Simulation summary

Compound; Space group; Method; Result
EuNi2; Fd-3m; DFT-r2SCAN; "EFG Vzz (Eu) 0.00 ×10²¹ V/m²; EFG Vzz (Ni) -2.62 ×10²¹ V/m²; EFG asymmetry (Ni) 0.00; size of the Ni NMR quadrupolar coupling CQ 10.3 MHz; highest-frequency Ni NQR line 5.13 MHz"
RbIBr; I4/mmm; r2SCAN+rVV10; "EFG Vzz (Rb) 1.79 ×10²¹ V/m²; EFG asymmetry (Rb) 0.00; size of the Rb NMR quadrupolar coupling CQ 5.78 MHz; highest-frequency Rb NQR line 2.89 MHz; EFG Vzz (I) 116 ×10²¹ V/m²; EFG asymmetry (I) 0.00"
ZrTi5C6; C2/m; DFT-r2SCAN; EFG Vzz (Zr) -0.04 ×10²¹ V/m²
C8H24FeGe4N2S10; I-4; r2SCAN+rVV10; "EFG Vzz (Fe) 17.5 ×10²¹ V/m²; EFG asymmetry (Fe) 0.00; EFG Vzz (Ge) -5.49 ×10²¹ V/m²; EFG asymmetry (Ge) 0.25; size of the Ge NMR quadrupolar coupling CQ 26.0 MHz; highest-frequency Ge NQR line 4.32 MHz"
ordered Sr0.8Ca0.2Mg; P4/mmm; DFT-r2SCAN; "EFG Vzz (Ca) 0.71 ×10²¹ V/m²; EFG asymmetry (Ca) 0.00; size of the Ca NMR quadrupolar coupling CQ 0.697 MHz; highest-frequency Ca NQR line 0.149 MHz"
VMo2Si (vanadium molybdenum silicide); P4_2/mmc; DFT-r2SCAN; "EFG Vzz (V) 1.29 ×10²¹ V/m²; EFG asymmetry (V) 0.00; size of the V NMR quadrupolar coupling CQ 1.62 MHz; highest-frequency V NQR line 0.347 MHz; EFG Vzz (Mo) 6.70 ×10²¹ V/m²; EFG asymmetry (Mo) 0.37"
Y2IrPd3Ge4 (yttrium iridium palladium germanide); P-4m2; DFT-r2SCAN; "EFG Vzz (Y) 2.37 ×10²¹ V/m²; EFG asymmetry (Y) 0.20"
Ca2TaIr4Ga3 intermetallic; P-4m2; DFT-r2SCAN; "EFG Vzz (Ca) -0.41 ×10²¹ V/m²; EFG asymmetry (Ca) 0.50; size of the Ca NMR quadrupolar coupling CQ 0.408 MHz; highest-frequency Ca NQR line 0.085 MHz; EFG asymmetry (Ta) 0.00"
YTi5; P-62m; DFT-r2SCAN; "EFG Vzz (Y) 3.93 ×10²¹ V/m²; EFG asymmetry (Y) 0.23"
Sc6MnCu5 intermetallic; Immm; DFT-r2SCAN; "EFG Vzz (Mn) -2.04 ×10²¹ V/m²; EFG asymmetry (Mn) 0.77; size of the Mn NMR quadrupolar coupling CQ 16.3 MHz; highest-frequency Mn NQR line 4.48 MHz"
RbSeO2F; P2_1/m; DFT-r2SCAN; "EFG Vzz (Rb) -2.08 ×10²¹ V/m²; EFG asymmetry (Rb) 0.23; size of the Rb NMR quadrupolar coupling CQ 6.70 MHz; highest-frequency Rb NQR line 3.38 MHz; EFG Vzz (Se) -39.7 ×10²¹ V/m²; EFG asymmetry (Se) 0.86"
ordered In0.5Al0.5Se; I4/mcm; r2SCAN+rVV10; "EFG Vzz (In) -23.5 ×10²¹ V/m²; EFG asymmetry (In) 0.00; size of the In NMR quadrupolar coupling CQ 439 MHz; highest-frequency In NQR line 73.2 MHz; EFG Vzz (Al) -0.37 ×10²¹ V/m²; EFG asymmetry (Al) 0.00"
Zr2Ta3Ru; P63/mmc; DFT-r2SCAN; "EFG Vzz (Zr) -3.60 ×10²¹ V/m²; EFG asymmetry (Zr) 0.00; size of the Zr NMR quadrupolar coupling CQ 15.3 MHz; highest-frequency Zr NQR line 4.60 MHz; EFG Vzz (Ta) -9.46 ×10²¹ V/m²; EFG asymmetry (Ta) 0.31"
Ti2Ga3Al4 intermetallic; C2/m; DFT-r2SCAN; "EFG Vzz (Ti) -2.17 ×10²¹ V/m²; EFG asymmetry (Ti) 0.62; size of the Ti NMR quadrupolar coupling CQ 12.9 MHz; highest-frequency Ti NQR line 2.66 MHz"
ScMg2Pd2Zn2 intermetallic; C2/m; DFT-r2SCAN; "EFG Vzz (Sc) 2.96 ×10²¹ V/m²; EFG asymmetry (Sc) 0.04; size of the Sc NMR quadrupolar coupling CQ 15.8 MHz; highest-frequency Sc NQR line 3.38 MHz; EFG Vzz (Mg) 0.06 ×10²¹ V/m²; EFG asymmetry (Mg) 0.50"
Y3RuPt2InSn2; Amm2; DFT-r2SCAN; "EFG Vzz (Ru) 10.5 ×10²¹ V/m²; size of the Ru NMR quadrupolar coupling CQ 116 MHz; highest-frequency Ru NQR line 34.8 MHz; EFG Vzz (In) 4.69 ×10²¹ V/m²; EFG asymmetry (In) 0.28"
Sr6Bi2SbI3; C2/m; r2SCAN+rVV10; "EFG Vzz (Bi) 13.7 ×10²¹ V/m²; EFG asymmetry (Bi) 0.00; size of the Bi NMR quadrupolar coupling CQ 140 MHz; highest-frequency Bi NQR line 23.3 MHz; EFG Vzz (Sb) 6.02 ×10²¹ V/m²; EFG asymmetry (Sb) 0.00"
HfZr5Ga3 intermetallic; P6_3/mcm; DFT-r2SCAN; "EFG Vzz (Hf) 3.17 ×10²¹ V/m²; EFG asymmetry (Hf) 0.00; size of the Hf NMR quadrupolar coupling CQ 259 MHz; highest-frequency Hf NQR line 55.4 MHz; EFG Vzz (Ga) 1.59 ×10²¹ V/m²; EFG asymmetry (Ga) 0.77"
MgMn2(PO4)2F2; P1; r2SCAN+U; "EFG Vzz (Mg) -1.32 ×10²¹ V/m²; EFG asymmetry (Mg) 0.43; size of the Mg NMR quadrupolar coupling CQ 6.34 MHz; highest-frequency Mg NQR line 1.84 MHz"
NdB6; Pm-3m; DFT-r2SCAN; "EFG Vzz (Nd) 0.00 ×10²¹ V/m²; EFG Vzz (B) -1.09 ×10²¹ V/m²; EFG asymmetry (B) 0.00; size of the B NMR quadrupolar coupling CQ 1.07 MHz; highest-frequency B NQR line 0.537 MHz"
C8H16N2O2; P2_1/c; r2SCAN+rVV10; "EFG Vzz (O) -13.8 ×10²¹ V/m²; EFG asymmetry (O) 0.48; size of the O NMR quadrupolar coupling CQ 8.53 MHz; highest-frequency O NQR line 2.46 MHz; EFG Vzz (N) -9.12 ×10²¹ V/m²; EFG asymmetry (N) 0.95"
CaScCo4 intermetallic; F-43m; DFT-r2SCAN; "EFG Vzz (Ca) 0.00 ×10²¹ V/m²; EFG Vzz (Sc) 0.00 ×10²¹ V/m²; EFG Vzz (Co) -2.63 ×10²¹ V/m²; EFG asymmetry (Co) 0.00; size of the Co NMR quadrupolar coupling CQ 26.7 MHz; highest-frequency Co NQR line 5.71 MHz"
RaSrMgP2; Cmc21; r2SCAN+rVV10; "EFG Vzz (Mg) -0.91 ×10²¹ V/m²; EFG asymmetry (Mg) 0.59; size of the Mg NMR quadrupolar coupling CQ 4.37 MHz; highest-frequency Mg NQR line 1.24 MHz"
Y2ScAg2 intermetallic; P4/mbm; DFT-r2SCAN; "EFG Vzz (Ag) 9.92 ×10²¹ V/m²; EFG asymmetry (Ag) 0.04"